{"formula": "TbNiSn", "sg": "Pnma", "xc": "r2SCAN meta-GGA", "unscreened Drude plasma energy [eV]": 3.42, "minimum unscreened plasma energy over polarizations [eV]": 3.01, "energy of the lowest plasmon mode [eV]": 14.63, "solar absorptance of an opaque sample [%]": 50, "visible light transmission (VLT) through a 10 nm film [%]": 33, "hyperbolic spectral bandwidth Δ(ħω) [eV]": 0.00}
{"formula": "ScZrGa2", "sg": "Amm2", "xc": "r2SCAN meta-GGA", "unscreened Drude plasma energy [eV]": 3.53, "minimum unscreened plasma energy over polarizations [eV]": 2.43, "energy of the lowest plasmon mode [eV]": 15.19, "solar absorptance of an opaque sample [%]": 49, "visible light transmission (VLT) through a 10 nm film [%]": 36, "hyperbolic spectral bandwidth Δ(ħω) [eV]": 0.00}
{"formula": "CaRh2Zn3", "sg": "P6/mmm", "xc": "r2SCAN meta-GGA", "unscreened Drude plasma energy [eV]": 3.88, "minimum unscreened plasma energy over polarizations [eV]": 2.49, "energy of the lowest plasmon mode [eV]": 12.72, "negative of the ratio of the real to the imaginary part of the permittivity at 633 nm": 0.32, "solar absorptance of an opaque sample [%]": 39, "visible light transmission (VLT) through a 10 nm film [%]": 34}
{"formula": "La4Ir3", "sg": "I-43d", "xc": "r2SCAN meta-GGA", "unscreened Drude plasma energy [eV]": 2.72, "energy of the lowest plasmon mode [eV]": 11.18, "solar absorptance of an opaque sample [%]": 45, "visible light transmission (VLT) through a 10 nm film [%]": 20, "avg. Im ε_inter for λ from 800 to 2500 nm": 31}
{"formula": "ScZrCoIr", "sg": "F-43m", "xc": "r2SCAN meta-GGA", "unscreened Drude plasma energy [eV]": 3.63, "energy of the lowest plasmon mode [eV]": 13.52, "solar absorptance of an opaque sample [%]": 50, "visible light transmission (VLT) through a 10 nm film [%]": 23, "avg. Im ε_inter for λ from 800 to 2500 nm": 23}
{"formula": "Ag4In3", "sg": "I4/mmm", "xc": "r2SCAN meta-GGA", "unscreened Drude plasma energy [eV]": 7.03, "minimum unscreened plasma energy over polarizations [eV]": 6.42, "energy of the lowest plasmon mode [eV]": 9.52, "negative of the ratio of the real to the imaginary part of the permittivity at 633 nm": 1.0, "solar absorptance of an opaque sample [%]": 20, "visible light transmission (VLT) through a 10 nm film [%]": 19}
{"formula": "Ag3Sc3AlSe8", "sg": "R-3m", "xc": "r2SCAN meta-GGA", "unscreened Drude plasma energy [eV]": 2.32, "minimum unscreened plasma energy over polarizations [eV]": 2.25, "energy of the lowest plasmon mode [eV]": 16.49, "solar absorptance of an opaque sample [%]": 73, "visible light transmission (VLT) through a 10 nm film [%]": 61, "hyperbolic spectral bandwidth Δ(ħω) [eV]": 0.00}
{"formula": "FeNi2InN", "sg": "P4/mmm", "xc": "r2SCAN meta-GGA", "unscreened Drude plasma energy [eV]": 2.78, "minimum unscreened plasma energy over polarizations [eV]": 2.72, "energy of the lowest plasmon mode [eV]": 14.88, "solar absorptance of an opaque sample [%]": 54, "visible light transmission (VLT) through a 10 nm film [%]": 32, "hyperbolic spectral bandwidth Δ(ħω) [eV]": 0.00}
{"formula": "WNi4Pd3", "sg": "I4/mmm", "xc": "r2SCAN meta-GGA", "unscreened Drude plasma energy [eV]": 3.64, "minimum unscreened plasma energy over polarizations [eV]": 3.20, "negative of the ratio of the real to the imaginary part of the permittivity at 633 nm": 0.25, "solar absorptance of an opaque sample [%]": 30, "visible light transmission (VLT) through a 10 nm film [%]": 13, "hyperbolic spectral bandwidth Δ(ħω) [eV]": 0.00}
{"formula": "Sc6Ti7Ni16", "sg": "Fm-3m", "xc": "r2SCAN meta-GGA", "unscreened Drude plasma energy [eV]": 1.64, "energy of the lowest plasmon mode [eV]": 13.81, "solar absorptance of an opaque sample [%]": 42, "visible light transmission (VLT) through a 10 nm film [%]": 21, "avg. Im ε_inter for λ from 800 to 2500 nm": 51}
{"formula": "Ca3Cu3Ga8", "sg": "Immm", "xc": "r2SCAN meta-GGA", "unscreened Drude plasma energy [eV]": 4.33, "minimum unscreened plasma energy over polarizations [eV]": 3.93, "energy of the lowest plasmon mode [eV]": 13.72, "negative of the ratio of the real to the imaginary part of the permittivity at 633 nm": 0.05, "solar absorptance of an opaque sample [%]": 39, "visible light transmission (VLT) through a 10 nm film [%]": 18}
{"formula": "Ti2CP", "sg": "P6_3/mmc", "xc": "r2SCAN meta-GGA", "unscreened Drude plasma energy [eV]": 4.22, "minimum unscreened plasma energy over polarizations [eV]": 3.38, "energy of the lowest plasmon mode [eV]": 20.47, "solar absorptance of an opaque sample [%]": 50, "visible light transmission (VLT) through a 10 nm film [%]": 24, "hyperbolic spectral bandwidth Δ(ħω) [eV]": 0.00}